DFT results

| crystal | symmetry | system | functional | frequency below which heat is carried in 100 nm grains (50%) [cm-1] | frequency below which heat is carried in 100 nm grains (90%) [cm-1] |
|---|---|---|---|---|---|
| cubic Ba2IrNbO6 | Fm-3m | temperature: 600 K | r²SCAN | 88 | 323 |
| orthorhombic FeS2 | - | temperature: 300 K | r²SCAN | 206 | 311 |
| calcite-type InBO3 | - | temperature: 300 K | r²SCAN | 111 | 208 |
| tetragonal TlEuMo2O8 | P4/nnc | temperature: 300 K | r²SCAN | 93 | 327 |
| monoclinic Ba3Sb2S7 | C2/c | temperature: 600 K | r2SCAN+rVV10 | 29 | 63 |
| rhombohedral Zn2InSbO6 | R3 | temperature: 600 K | r²SCAN | 72 | 233 |
| orthorhombic MgGaF5 | P2_12_12_1 | temperature: 300 K | r²SCAN | 69 | 174 |
| triclinic LaCuW2O8 | P-1 | temperature: 300 K | r²SCAN | 42 | 197 |